Computed values

compound, space group, case, method, remark, result
Ni2O7Se2, Cm, -, r²SCAN+U+rVV10, -, "largest local spin moment inside an integration sphere 1.69 μ_B; avg. spin splitting (VBM − 1 eV to VBM) 0.054 eV; mean spin-splitting energy over the first 1 eV of the unoccupied bands 0.057 eV; altermagnetic stabilisation energy, min E_other − min E_AM 0.0 meV per magnetic atom"
calcium iron iridium phosphide CaFeIrP2, I-4m2, "(100)-oriented surface, 7.8-Å-thick slab", DFT (LDA), doubtful: it includes the strain energy of another functional's geometry, surface energy γ 1.95 J m-2